DFT results

Task: estimate the r2SCAN+rVV10 result for Cs2TlScBr6 (space group R-3).
Answer: energy above the convex hull 25 meV per atom, E_coh 3.53 eV atom⁻¹, density 4.44 g/cc and E_form (SOC) -1.809 eV atom⁻¹

Task: estimate the r2SCAN+U+rVV10 result for Rb2NiMnBr6 (space group Fm-3m).
Answer: energy above the convex hull 36 meV per atom and density 4.47 g/cc

Task: estimate the r2SCAN+U result for CuBe2F6 (space group C2/c).
Answer: energy above the convex hull 25 meV per atom and density 3.28 g/cc

Task: estimate the r2SCAN+U result for Mg2VWO6 (space group P1).
Answer: energy above the convex hull 63 meV per atom and density 5.99 g/cc

Q: What does DFT (r2SCAN) give for NaCuScCl6 (space group C2)?
A: The energy above the convex hull is 25 meV per atom, the E_coh is 3.65 eV atom⁻¹ and the density is 2.65 g/cc.

Q: What does r2SCAN+rVV10 give for InUS4 (space group P2/m)?
A: The energy above the convex hull is 98 meV per atom, the E_coh is 4.64 eV atom⁻¹, the density is 5.36 g/cc and the E_form (SOC) is -1.162 eV atom⁻¹.

Q: What does r2SCAN+rVV10 give for La4N2Te3 (space group C2/m)?
A: The energy above the convex hull is 33 meV per atom, the E_coh is 5.67 eV atom⁻¹, the density is 6.21 g/cc and the E_form (SOC) is -1.890 eV atom⁻¹.

Q: What does DFT (r2SCAN) give for calcium metaborate (space group P63)?
A: The energy above the convex hull is 29 meV per atom, the E_coh is 6.60 eV atom⁻¹ and the density is 3.34 g/cc.
In the lab, CaB2O4 (calciborite, Pccn) shows a density of 2.878 g/cm³.